Calculated properties

DFT-r2SCAN run on Ca8Mn3N8 [C2/m] finished: stiffness matrix element C44 = 51.5 GPa, stiffness matrix element C55 = 41.6 GPa, stiffness matrix element C66 = 48.6 GPa, stiffness matrix element C15 = 6.0 GPa, stiffness matrix element C25 = -4.4 GPa, stiffness matrix element C35 = 7.6 GPa
PBEsol+U run on Nb3O5 [Cc] finished: stiffness matrix element C11 = 262 GPa, stiffness matrix element C12 = 117 GPa, stiffness matrix element C13 = 166 GPa, stiffness matrix element C22 = 180 GPa, stiffness matrix element C23 = 146 GPa, stiffness matrix element C33 = 265 GPa
r2SCAN+U run on MgFeO(PO4) [Cc] finished: stiffness matrix element C11 = 168 GPa, stiffness matrix element C12 = 78.2 GPa, stiffness matrix element C13 = 64.7 GPa, stiffness matrix element C22 = 264 GPa, stiffness matrix element C23 = 105 GPa, stiffness matrix element C33 = 199 GPa
DFT-r2SCAN run on YPt5 [P6/mmm] finished: stiffness matrix element C11 = 309 GPa, stiffness matrix element C12 = 157 GPa, stiffness matrix element C13 = 137 GPa, stiffness matrix element C33 = 385 GPa, stiffness matrix element C44 = 72.2 GPa
r2SCAN+rVV10 run on C9H10AgNO3 [P21] finished: stiffness matrix element C11 = 76.6 GPa, stiffness matrix element C12 = 20.0 GPa, stiffness matrix element C13 = 10.3 GPa, stiffness matrix element C22 = 31.8 GPa, stiffness matrix element C23 = 17.6 GPa, stiffness matrix element C33 = 16.2 GPa
DFT-r2SCAN run on La2MgAg4Zn3 [P-4m2] finished: stiffness matrix element C11 = 79.8 GPa, stiffness matrix element C12 = 58.8 GPa, stiffness matrix element C13 = 63.6 GPa, stiffness matrix element C33 = 90.6 GPa, stiffness matrix element C44 = 26.9 GPa, stiffness matrix element C66 = 11.5 GPa
r2SCAN+rVV10 run on GeAs4Se8 [F-43m] finished: stiffness matrix element C11 = 43.7 GPa, stiffness matrix element C12 = 38.3 GPa, stiffness matrix element C44 = 11.1 GPa
r2SCAN+rVV10 run on C10H9ClN2O [P-1] finished: stiffness matrix element C45 = 0.7 GPa, stiffness matrix element C46 = 0.9 GPa, stiffness matrix element C56 = 2.9 GPa
DFT-r2SCAN run on HfNiAuAl [P-3m1] finished: stiffness matrix element C11 = 273 GPa, stiffness matrix element C12 = 115 GPa, stiffness matrix element C13 = 102 GPa, stiffness matrix element C33 = 258 GPa, stiffness matrix element C44 = 72.0 GPa, stiffness matrix element C14 = -21.4 GPa
r2SCAN+U run on Ba3VO5 [P4/ncc] finished: stiffness matrix element C11 = 85.7 GPa, stiffness matrix element C12 = 44.8 GPa, stiffness matrix element C13 = 53.9 GPa, stiffness matrix element C33 = 132 GPa, stiffness matrix element C44 = 47.2 GPa, stiffness matrix element C66 = 23.9 GPa
DFT-r2SCAN run on Li2Sr6Cr2ON8 [P-1] finished: stiffness matrix element C45 = -0.7 GPa, stiffness matrix element C46 = -0.8 GPa, stiffness matrix element C56 = 1.8 GPa
r2SCAN+rVV10 run on Ba2PtIn [Cm] finished: stiffness matrix element C44 = 1.4 GPa, stiffness matrix element C55 = 5.2 GPa, stiffness matrix element C66 = 12.2 GPa, stiffness matrix element C15 = -1.1 GPa, stiffness matrix element C25 = 1.3 GPa, stiffness matrix element C35 = 0.0 GPa
DFT-r2SCAN run on Pt2CuZn6 [C2/m] finished: stiffness matrix element C46 = 7.7 GPa
DFT-r2SCAN run on Bi2Si2O7 [C2/m] (remark: elastically unstable) finished: stiffness matrix element C44 = 52.1 GPa, stiffness matrix element C55 = 74.3 GPa, stiffness matrix element C66 = -17.6 GPa, stiffness matrix element C15 = -19.1 GPa, stiffness matrix element C25 = 32.6 GPa, stiffness matrix element C35 = 10.5 GPa
DFT-r2SCAN run on BaPbGeO4 [P212121] finished: stiffness matrix element C11 = 91.9 GPa, stiffness matrix element C12 = 33.2 GPa, stiffness matrix element C13 = 49.7 GPa, stiffness matrix element C22 = 58.5 GPa, stiffness matrix element C23 = 38.0 GPa, stiffness matrix element C33 = 113 GPa
DFT-r2SCAN run on Ba3Ga2Si2 [Immm] finished: stiffness matrix element C11 = 91.2 GPa, stiffness matrix element C12 = 14.9 GPa, stiffness matrix element C13 = 17.6 GPa, stiffness matrix element C22 = 73.8 GPa, stiffness matrix element C23 = 24.5 GPa, stiffness matrix element C33 = 63.4 GPa